Calculated properties

formula; space group; theory; vibrational entropy (50 K) [J/(mol K)]; vibrational entropy (100 K) [J/(mol K)]; vibrational entropy (200 K) [J/(mol K)]; vibrational entropy (298 K) [J/(mol K)]; vibrational entropy (600 K) [J/(mol K)]; vibrational entropy (1000 K) [J/(mol K)]
terbium triformate (Tb(HCO2)3); R3m, rhombohedral; r2SCAN meta-GGA; 12; 51; 133; 196; 338; 467